Simulation summary

At the r2SCAN+U level, CsCuVO4 (Pna21) shows a volume of the conventional unit cell (28 atoms) of 504.6 Å³.

According to SG4, rock-salt InSe has a unit cell volume (8 atoms) of 194.1 Å³ and a volume per atom of 24.26 Å³.

At the r2SCAN+U level, Bi8Ni8O23 (Pmc21) shows a unit cell volume (Z = 2) of 990.6 Å³.

According to hybrid DFT (HSE06), Al2AgLiS4 (I-4) has a unit cell volume of 329.7 Å³ and a number of atoms in the cell of 16.

According to DFT-PBE, Mn3LaAs3 (P63/mmc) has a cell volume of 310.1 Å³ and a number of formula units Z of 2.

According to PET-OMAD-S+D3(BJ) (machine-learned potential), AlGeS3 (P-31m) has a unit cell volume (10 atoms) of 189.4 Å³.

At the DFT-PBEsol level, AlSc3O6 (R3) shows a cell volume V (hexagonal axes, 30 atoms) of 322.1 Å³.

At the DFT (r2SCAN) level, Pt5Pd (Cmmm) shows a volume of the conventional unit cell of 182.4 Å³, a number of formula units Z of 2 and a volume per atom of 15.20 Å³.

According to r2SCAN+rVV10, BiBaCs (Pnma) has a cell volume (Z = 4) of 591.5 Å³.

At the rev-vdW-DF2 level, Se (P3121) shows a unit cell volume of 75.65 Å³ and a number of atoms in the cell of 3.

At the r2SCAN+rVV10 level, Ga2Pt (Cmce) shows a unit-cell volume of 400.8 Å³, a number of formula units Z of 8 and a volume per atom of 16.70 Å³.

At the revTPSS level, SrGeN2 (P4/nmm) shows a unit cell volume (8 atoms) of 112.0 Å³ and a volume per atom of 14.00 Å³.